formula & symmetry & case & method & result \\
\hline
ScZr2Pt & Immm & - & DFT (r2SCAN) & Sc-3d N(E$_{F}$) per eV per Sc atom 0.44; Zr-4d N(E$_{F}$) per eV per Zr atom 0.73; Pt-5d N(E$_{F}$) per eV per Pt atom 0.16 \\
Y3Mg3Ir2Pt & P-62m & - & DFT (r2SCAN) & ε$_{2}$^inter(0.5 eV) 57; ε$_{2}$^inter(0.75 eV) 47; ε$_{2}$^inter(1 eV) 39; ε$_{2}$^inter(1.25 eV) 41; ε$_{2}$^inter(1.5 eV) 28; ε$_{2}$^inter(2 eV) 19 \\
CuMn5Se8 & F-43m & - & DFT (r2SCAN) & plasma energy 2.41 eV; rms Fermi velocity ⟨v_F²⟩^(1/2) 3.55 ×10⁵ m/s; ρ$_{0λ}$ product 32.8 ×10⁻¹⁶ Ω m²; transport spin polarisation 100 % \\
Ca5Ta4O15 & P-3c1 & - & r²SCAN shifted to the HSE06 gap & ordinary refractive index at 589 nm 2.09; refractive index for 589 nm light polarised parallel to the c-axis 2.02 \\
YPbH & P-6m2 & - & DFT (r2SCAN) & Fermi-level density of states g(E$_{F}$) in the presence of SOC 0.23 per eV per atom \\
Te8S & C2 & temperature: 300, bands: hse06, doping: 19 & Boltzmann transport with scattering in proportion to the density of states (r²SCAN's bands fitted to HSE06's, with spin-orbit coupling) & Seebeck coefficient at 300 K and an electron concentration of 10¹⁹ cm⁻³ (scattering rate proportional to the DOS) -61 μV/K; thermopower at 300 K for 10¹⁹ cm⁻³ hole doping with a scattering rate proportional to the density of states 153 μV/K \\
YGeS$_{3}$ & #14 & - & hybrid DFT (HSE06) & theoretical direct band gap 2.94 eV; theoretical fundamental gap including spin–orbit effects 2.80 eV \\
ZrAgGa & #189 & - & DFT (r2SCAN) & electric field gradient (EFG) V$_{zz}$ at zirconium nuclei -4.18 ×10²¹ V/m²; asymmetry parameter η of the Zr EFG tensor 0.95; magnitude of e²qQ/h at the Zr site 17.8 MHz; highest ν$_{NQR}$(Zr) 4.74 MHz; electric field gradient (EFG) V$_{zz}$ at silver nuclei -1.75 ×10²¹ V/m²; asymmetry parameter η of the Ag EFG tensor 0.55 \\